With r2SCAN+rVV10, we obtain for Ba2La2Se5 (barium lanthanum selenide) (Cmce) (at 600 kelvin) an a-axis lattice thermal conductivity of 0.76 W/(m K), a lattice thermal conductivity along the b axis of 0.69 W/(m K) and a phonon thermal conductivity parallel to c of 0.80 W/(m K).
With r2SCAN + SOC, we obtain for holes in Ca2Sb2O2Se3 (C2/m) (remark: The undoped crystal's own electrons and holes change the coefficient by 10 μV/K or more up to 10¹⁸ per cm³ at 600 K and up to 10¹⁹ at 900 K, and the second set's often at heavier doping and lower temperature too. Those values hang on the gap, and on giving electrons and holes the same relaxation time. r2SCAN usually makes a gap too narrow. HSE06 gives these bands a gap of 0.63 eV) a maximum power factor divided by relaxation time at room temperature of 5.6 ×10¹⁰ W/(m K² s), a maximum power factor divided by relaxation time at 600 K of 19 ×10¹⁰ W/(m K² s) and a maximum power factor divided by relaxation time at 900 K of 37 ×10¹⁰ W/(m K² s).